When Ru3ThSi2 [P6/mmm] is calculated with DFT-r2SCAN, the single-crystal elastic constant C11 is 340 GPa, the single-crystal elastic constant C12 is 96.1 GPa, the single-crystal elastic constant C13 is 175 GPa, the single-crystal elastic constant C33 is 297 GPa and the single-crystal elastic constant C44 is 108 GPa.
When Sc2VO8As [I-4m2] is calculated with DFT-r2SCAN, the single-crystal elastic constant C11 is 274 GPa, the single-crystal elastic constant C12 is 70.5 GPa, the single-crystal elastic constant C13 is 114 GPa, the single-crystal elastic constant C33 is 344 GPa, the single-crystal elastic constant C44 is 55.0 GPa and the single-crystal elastic constant C66 is 36.1 GPa.
We ran DFT-r2SCAN on Mo5Nb [C2/m] and found that its single-crystal elastic constant C11 is 465 GPa, its single-crystal elastic constant C12 is 151 GPa, its single-crystal elastic constant C13 is 152 GPa, its single-crystal elastic constant C22 is 398 GPa, its single-crystal elastic constant C23 is 217 GPa and its single-crystal elastic constant C33 is 403 GPa.
We ran r2SCAN+rVV10 on C12H18BaN8O10 [C2] and found that its single-crystal elastic constant C44 is 13.0 GPa, its single-crystal elastic constant C55 is 16.5 GPa, its single-crystal elastic constant C66 is 12.9 GPa, its single-crystal elastic constant C15 is 11.5 GPa, its single-crystal elastic constant C25 is 2.4 GPa and its single-crystal elastic constant C35 is 10.2 GPa.
When Ga3ZnCu4Sc2 [P-4m2] is calculated with DFT-r2SCAN (remark: elastically unstable), the single-crystal elastic constant C11 is 71.5 GPa, the single-crystal elastic constant C12 is 137 GPa, the single-crystal elastic constant C13 is 110 GPa, the single-crystal elastic constant C33 is 129 GPa, the single-crystal elastic constant C44 is 43.7 GPa and the single-crystal elastic constant C66 is 51.6 GPa.
When bismuth tantalate (BiTaO4) [P-1] is calculated with DFT-r2SCAN, the single-crystal elastic constant C44 is 48.9 GPa, the single-crystal elastic constant C55 is 77.0 GPa, the single-crystal elastic constant C66 is 61.2 GPa, the single-crystal elastic constant C14 is 8.4 GPa, the single-crystal elastic constant C15 is 14.5 GPa and the single-crystal elastic constant C16 is 21.6 GPa.
When PtLa4Te2S [P2/m] is calculated with r2SCAN+rVV10, the single-crystal elastic constant C44 is 39.6 GPa, the single-crystal elastic constant C55 is 39.2 GPa, the single-crystal elastic constant C66 is 23.5 GPa, the single-crystal elastic constant C15 is -10.8 GPa, the single-crystal elastic constant C25 is 17.4 GPa and the single-crystal elastic constant C35 is 2.4 GPa.
We ran r2SCAN+rVV10 and r2SCAN on Th3Bi4 [I-43d] and found that its single-crystal elastic constant C11 is 140 GPa, its single-crystal elastic constant C12 is 45.5 GPa and its single-crystal elastic constant C44 is 37.7 GPa.
We ran DFT-r2SCAN on Mg2V2O7 [C2/m] and found that its single-crystal elastic constant C11 is 145 GPa, its single-crystal elastic constant C12 is 83.7 GPa, its single-crystal elastic constant C13 is 95.7 GPa, its single-crystal elastic constant C22 is 156 GPa, its single-crystal elastic constant C23 is 96.2 GPa and its single-crystal elastic constant C33 is 200 GPa.
We ran DFT-r2SCAN on AuZrSb2 [Amm2] (remark: elastically unstable) and found that its single-crystal elastic constant C44 is -6.3 GPa, its single-crystal elastic constant C55 is 0.7 GPa and its single-crystal elastic constant C66 is 70.3 GPa.
When Pt8GeSi2 [C2/m] is calculated with DFT-r2SCAN, the single-crystal elastic constant C44 is 41.1 GPa, the single-crystal elastic constant C55 is 67.2 GPa, the single-crystal elastic constant C66 is 96.2 GPa, the single-crystal elastic constant C15 is -8.3 GPa, the single-crystal elastic constant C25 is -22.8 GPa and the single-crystal elastic constant C35 is 44.5 GPa.
When PbBa5S6 [C2/m] is calculated with r2SCAN+rVV10, the single-crystal elastic constant C44 is 37.0 GPa, the single-crystal elastic constant C55 is 37.1 GPa, the single-crystal elastic constant C66 is 27.1 GPa, the single-crystal elastic constant C15 is -13.9 GPa, the single-crystal elastic constant C25 is 13.5 GPa and the single-crystal elastic constant C35 is 0.0 GPa.
We ran DFT-r2SCAN on AlZn3Ni12 [P4/mmm] and found that its single-crystal elastic constant C11 is 252 GPa, its single-crystal elastic constant C12 is 167 GPa, its single-crystal elastic constant C13 is 167 GPa, its single-crystal elastic constant C33 is 253 GPa, its single-crystal elastic constant C44 is 130 GPa and its single-crystal elastic constant C66 is 130 GPa.
We ran DFT-r2SCAN on TiGa2Ba3O8 [P-3m1] and found that its single-crystal elastic constant C11 is 207 GPa, its single-crystal elastic constant C12 is 72.0 GPa, its single-crystal elastic constant C13 is 52.7 GPa, its single-crystal elastic constant C33 is 255 GPa, its single-crystal elastic constant C44 is 37.4 GPa and its single-crystal elastic constant C14 is -2.7 GPa.
We ran DFT-r2SCAN on ZnBaTe2O7 [Ama2] and found that its single-crystal elastic constant C11 is 233 GPa, its single-crystal elastic constant C12 is 53.7 GPa, its single-crystal elastic constant C13 is 59.9 GPa, its single-crystal elastic constant C22 is 100 GPa, its single-crystal elastic constant C23 is 32.7 GPa and its single-crystal elastic constant C33 is 245 GPa.
When Mg6VH16 [Fm-3m] is calculated with DFT-r2SCAN, the single-crystal elastic constant C11 is 127 GPa, the single-crystal elastic constant C12 is 23.6 GPa and the single-crystal elastic constant C44 is 32.3 GPa.
When ZnGeSe2 [P3m1] is calculated with r2SCAN+rVV10 and r2SCAN, the single-crystal elastic constant C11 is 104 GPa, the single-crystal elastic constant C12 is 37.7 GPa, the single-crystal elastic constant C13 is 31.1 GPa, the single-crystal elastic constant C33 is 72.0 GPa, the single-crystal elastic constant C44 is 24.8 GPa and the single-crystal elastic constant C14 is 11.2 GPa.
We ran DFT-r2SCAN on Ba3H2As4O14 [C2/c] and found that its single-crystal elastic constant C11 is 91.2 GPa, its single-crystal elastic constant C12 is 38.2 GPa, its single-crystal elastic constant C13 is 29.4 GPa, its single-crystal elastic constant C22 is 69.2 GPa, its single-crystal elastic constant C23 is 20.6 GPa and its single-crystal elastic constant C33 is 65.8 GPa.
When Zr4FeZn [P4/mcc] is calculated with DFT-r2SCAN, the single-crystal elastic constant C11 is 133 GPa, the single-crystal elastic constant C12 is 99.2 GPa, the single-crystal elastic constant C13 is 83.9 GPa, the single-crystal elastic constant C33 is 113 GPa, the single-crystal elastic constant C44 is 29.6 GPa and the single-crystal elastic constant C66 is 23.8 GPa.
When TaCuK2Se4 [Fddd] is calculated with r2SCAN+rVV10, the single-crystal elastic constant C44 is 4.5 GPa, the single-crystal elastic constant C55 is 6.6 GPa and the single-crystal elastic constant C66 is 13.0 GPa.
We ran DFT-r2SCAN on V3Ta2C4 [C2/m] and found that its single-crystal elastic constant C11 is 481 GPa, its single-crystal elastic constant C12 is 150 GPa, its single-crystal elastic constant C13 is 170 GPa, its single-crystal elastic constant C22 is 488 GPa, its single-crystal elastic constant C23 is 121 GPa and its single-crystal elastic constant C33 is 547 GPa.
When Y8Ag2In [C2/m] is calculated with DFT-r2SCAN, the single-crystal elastic constant C46 is -3.7 GPa.